{"formula": "Ru₂PdAl₃", "sg": "Cmmm", "xc": "r²SCAN", "formation energy relative to the convex hull [meV/atom]": 0.0, "cohesion energy [eV atom⁻¹]": 5.46, "D(E_F) [per eV per atom]": 0.19, "band-structure Sommerfeld coefficient γ_band [mJ/(mol K²)]": 2.76, "D_calc [g/cm^3]": 8.02}
{"formula": "Hf₂TiS₃", "sg": "P-62c", "xc": "PBEsol+DMFT", "Sommerfeld coefficient [mJ/(mol K²)]": 1.212}
{"formula": "half-Heusler TaFeSb", "xc": "r²SCAN", "phonon entropy at 50 K [J/(mol K)]": 6.3, "phonon entropy at 100 K [J/(mol K)]": 25.5, "phonon entropy at 200 K [J/(mol K)]": 62.4, "phonon entropy at 298 K [J/(mol K)]": 88.8, "phonon entropy at 600 K [J/(mol K)]": 138.9, "phonon entropy at 1000 K [J/(mol K)]": 176.7}
{"formula": "GaAl₂N₃", "sg": "Immm", "xc": "GGA-PBEsol", "frequency of the lowest Γ-point optical mode (negative values denote imaginary frequencies) [cm-1]": 192.2, "directionally averaged linear coefficient of thermal expansion (CTE) at 300 K [ppm/K]": 8.152, "Grüneisen γ(300 K)": 1.845, "C_p at 300 K [J/(mol K)]": 106.74, "S at 298.15 K [J/(mol K)]": 80.76}
{"formula": "Ba4PuNb3O12", "sg": "Im-3m", "xc": "r²SCAN", "formation energy relative to the convex hull [meV/atom]": 43, "cohesion energy [eV atom⁻¹]": 6.38, "D(E_F) [per eV per atom]": 0.26, "band-structure Sommerfeld coefficient γ_band [mJ/(mol K²)]": 12.2, "D_calc [g/cm^3]": 7.08, "ΔE_f with SOC [eV atom⁻¹]": -3.141}
{"formula": "Hf₂V₃Pt", "sg": "R-3m", "xc": "r²SCAN", "formation energy relative to the convex hull [meV/atom]": 0.0, "cohesion energy [eV atom⁻¹]": 5.89, "D(E_F) [per eV per atom]": 0.81, "band-structure Sommerfeld coefficient γ_band [mJ/(mol K²)]": 11.46, "D_calc [g/cm^3]": 12, "ΔE_f with SOC [eV atom⁻¹]": -0.494}
{"formula": "VGeSb", "sg": "I4mm", "case": "on the lattice of VGeAs", "xc": "PBEsol+DMFT", "Sommerfeld coefficient [mJ/(mol K²)]": 4.773}
{"formula": "Ba₂LaRhO₆", "sg": "Fm-3m", "xc": "r²SCAN", "formation energy relative to the convex hull [meV/atom]": 0.0, "cohesion energy [eV atom⁻¹]": 5.52, "D(E_F) [per eV per atom]": 0.38, "band-structure Sommerfeld coefficient γ_band [mJ/(mol K²)]": 8.9, "D_calc [g/cm^3]": 6.50}
{"formula": "Sc₅Co₂Cu", "sg": "I4/mcm", "xc": "r²SCAN", "formation energy relative to the convex hull [meV/atom]": 72, "cohesion energy [eV atom⁻¹]": 4.34, "D(E_F) [per eV per atom]": 0.83, "band-structure Sommerfeld coefficient γ_band [mJ/(mol K²)]": 15.68, "D_calc [g/cm^3]": 4.61}
{"formula": "Sr₂FeRh₂", "sg": "C2/c", "xc": "r²SCAN", "formation energy relative to the convex hull [meV/atom]": 57, "cohesion energy [eV atom⁻¹]": 3.99, "D(E_F) [per eV per atom]": 0.46, "band-structure Sommerfeld coefficient γ_band [mJ/(mol K²)]": 5.40, "D_calc [g/cm^3]": 6.34}
{"formula": "TaRh₂Ir₈", "sg": "C2/m", "xc": "r²SCAN", "formation energy relative to the convex hull [meV/atom]": 58, "cohesion energy [eV atom⁻¹]": 7.12, "D(E_F) [per eV per atom]": 0.89, "band-structure Sommerfeld coefficient γ_band [mJ/(mol K²)]": 23.1, "D_calc [g/cm^3]": 20.2, "ΔE_f with SOC [eV atom⁻¹]": -0.237}
{"formula": "Co₃Ge", "sg": "P6₃/mmc", "xc": "r²SCAN", "formation energy relative to the convex hull [meV/atom]": 117, "cohesion energy [eV atom⁻¹]": 4.45, "D(E_F) [per eV per atom]": 0.86, "band-structure Sommerfeld coefficient γ_band [mJ/(mol K²)]": 8.16, "D_calc [g/cm^3]": 9.18}
{"formula": "CoBr2·2H2O", "sg": "C2/m", "xc": "r2SCAN+U+rVV10", "phonon entropy at 50 K [J/(mol K)]": 29.7, "phonon entropy at 100 K [J/(mol K)]": 76.5, "phonon entropy at 200 K [J/(mol K)]": 152.1, "phonon entropy at 298 K [J/(mol K)]": 207.9, "phonon entropy at 600 K [J/(mol K)]": 321.3, "phonon entropy at 1000 K [J/(mol K)]": 414.0}
{"formula": "La₂MgNi₂", "sg": "Cmmm", "xc": "r²SCAN", "formation energy relative to the convex hull [meV/atom]": 0.0, "cohesion energy [eV atom⁻¹]": 4.03, "D(E_F) [per eV per atom]": 0.77, "band-structure Sommerfeld coefficient γ_band [mJ/(mol K²)]": 9.10, "D_calc [g/cm^3]": 5.91}
{"formula": "LaIrPt", "sg": "Imma", "xc": "r²SCAN", "formation energy relative to the convex hull [meV/atom]": 17, "cohesion energy [eV atom⁻¹]": 6.54, "D(E_F) [per eV per atom]": 0.63, "band-structure Sommerfeld coefficient γ_band [mJ/(mol K²)]": 4.44, "D_calc [g/cm^3]": 15.01, "ΔE_f with SOC [eV atom⁻¹]": -0.946}
{"formula": "NaYP₂O₇ (sodium yttrium pyrophosphate)", "sg": "P2₁", "xc": "r²SCAN", "C_V,m at 50 K [J/(mol K)]": 35, "C_V,m at 100 K [J/(mol K)]": 86, "C_V,m at 200 K [J/(mol K)]": 146, "C_V,m at 298 K [J/(mol K)]": 184, "C_V,m at 600 K [J/(mol K)]": 238, "C_V,m at 1000 K [J/(mol K)]": 260}
{"formula": "Ti3Nb3Si2", "sg": "R32", "xc": "r²SCAN", "formation energy relative to the convex hull [meV/atom]": 96, "cohesion energy [eV atom⁻¹]": 5.78, "D(E_F) [per eV per atom]": 1.16, "band-structure Sommerfeld coefficient γ_band [mJ/(mol K²)]": 21.92, "D_calc [g/cm^3]": 6.19}
{"formula": "PrFeSi", "sg": "P4/nmm", "xc": "PBEsol+DMFT", "Sommerfeld coefficient [mJ/(mol K²)]": 8.703}
{"formula": "MnPd₉Al₂", "sg": "P4/mmm", "xc": "r²SCAN", "formation energy relative to the convex hull [meV/atom]": 34, "cohesion energy [eV atom⁻¹]": 4.46, "D(E_F) [per eV per atom]": 0.78, "band-structure Sommerfeld coefficient γ_band [mJ/(mol K²)]": 22.1, "D_calc [g/cm^3]": 10.11}
{"formula": "Ti₅Fe₄Au", "sg": "P4/mmm", "xc": "r²SCAN", "formation energy relative to the convex hull [meV/atom]": 30, "cohesion energy [eV atom⁻¹]": 4.81, "D(E_F) [per eV per atom]": 0.67, "band-structure Sommerfeld coefficient γ_band [mJ/(mol K²)]": 15.9, "D_calc [g/cm^3]": 7.72, "ΔE_f with SOC [eV atom⁻¹]": -0.263}
{"formula": "Yb₃Cu₄Ge₄", "sg": "Immm", "xc": "r²SCAN", "formation energy relative to the convex hull [meV/atom]": 6, "cohesion energy [eV atom⁻¹]": 3.93, "D(E_F) [per eV per atom]": 1.28, "band-structure Sommerfeld coefficient γ_band [mJ/(mol K²)]": 33.1, "D_calc [g/cm^3]": 9.24, "ΔE_f with SOC [eV atom⁻¹]": -0.575}
{"formula": "Sc₃Co₂Ga", "sg": "P4/mmm", "xc": "r²SCAN", "formation energy relative to the convex hull [meV/atom]": 0.0, "cohesion energy [eV atom⁻¹]": 4.52, "D(E_F) [per eV per atom]": 0.35, "band-structure Sommerfeld coefficient γ_band [mJ/(mol K²)]": 4.92, "D_calc [g/cm^3]": 5.35}
{"formula": "LiYSe2", "sg": "R-3m", "xc": "r²SCAN", "C_V,m at 50 K [J/(mol K)]": 32.0, "C_V,m at 100 K [J/(mol K)]": 69.2, "C_V,m at 200 K [J/(mol K)]": 90.4, "C_V,m at 298 K [J/(mol K)]": 95.2, "C_V,m at 600 K [J/(mol K)]": 98.8, "C_V,m at 1000 K [J/(mol K)]": 99.2}
{"formula": "Y4PtSe2S", "sg": "P2/m", "xc": "r²SCAN", "formation energy relative to the convex hull [meV/atom]": 24, "cohesion energy [eV atom⁻¹]": 5.69, "D(E_F) [per eV per atom]": 0.50, "band-structure Sommerfeld coefficient γ_band [mJ/(mol K²)]": 9.36, "D_calc [g/cm^3]": 6.47, "ΔE_f with SOC [eV atom⁻¹]": -1.915}
{"formula": "FeHf8Te6", "sg": "Pmmn", "xc": "r²SCAN", "formation energy relative to the convex hull [meV/atom]": 24, "cohesion energy [eV atom⁻¹]": 5.29, "D(E_F) [per eV per atom]": 0.50, "band-structure Sommerfeld coefficient γ_band [mJ/(mol K²)]": 17.5, "D_calc [g/cm^3]": 9.95, "ΔE_f with SOC [eV atom⁻¹]": -0.671}
{"formula": "GaAsO4", "sg": "C2221", "experiment": "GaAsO4 (P3121): heat capacity 118.26 J/(mol K) (298 K)", "xc": "GGA-PBEsol", "frequency of the lowest Γ-point optical mode (negative values denote imaginary frequencies) [cm-1]": 63.37, "directionally averaged linear coefficient of thermal expansion (CTE) at 300 K [ppm/K]": 17.44, "Grüneisen γ(300 K)": 0.431, "C_p at 300 K [J/(mol K)]": 108.66, "S at 298.15 K [J/(mol K)]": 126.84}
{"formula": "SrNi₃Pd₄O₁₂", "sg": "Im-3", "xc": "r2SCAN+U", "formation energy relative to the convex hull [meV/atom]": 96, "D(E_F) [per eV per atom]": 0.29, "band-structure Sommerfeld coefficient γ_band [mJ/(mol K²)]": 13.6, "D_calc [g/cm^3]": 6.88}
{"formula": "LaRh₂Si₂", "sg": "I4/mmm", "xc": "PBEsol+DMFT", "Sommerfeld coefficient [mJ/(mol K²)]": 7.775}
{"formula": "PdAuSn₆", "sg": "C2/m", "xc": "r²SCAN", "formation energy relative to the convex hull [meV/atom]": 82, "cohesion energy [eV atom⁻¹]": 3.47, "D(E_F) [per eV per atom]": 0.51, "band-structure Sommerfeld coefficient γ_band [mJ/(mol K²)]": 9.60, "D_calc [g/cm^3]": 7.78, "ΔE_f with SOC [eV atom⁻¹]": -0.091}
{"formula": "RhPd₂Cu", "sg": "R3m", "xc": "r²SCAN", "formation energy relative to the convex hull [meV/atom]": 92, "cohesion energy [eV atom⁻¹]": 4.35, "D(E_F) [per eV per atom]": 1.04, "band-structure Sommerfeld coefficient γ_band [mJ/(mol K²)]": 9.76, "D_calc [g/cm^3]": 11.28}
{"formula": "Y₂Sc₄C₃Bi₃", "sg": "C2/c", "xc": "r²SCAN", "formation energy relative to the convex hull [meV/atom]": 77, "cohesion energy [eV atom⁻¹]": 5.26, "D(E_F) [per eV per atom]": 0.31, "band-structure Sommerfeld coefficient γ_band [mJ/(mol K²)]": 8.8, "D_calc [g/cm^3]": 7.02, "ΔE_f with SOC [eV atom⁻¹]": -0.743}
{"formula": "amorphous Si92B8 oxynitride with 59% N", "xc": "r2SCAN+rVV10", "remark": "a learned potential made the glass", "S_vib at T = 300 K [k_B per atom]": 1.31, "zero-point energy per atom [meV/atom]": 111}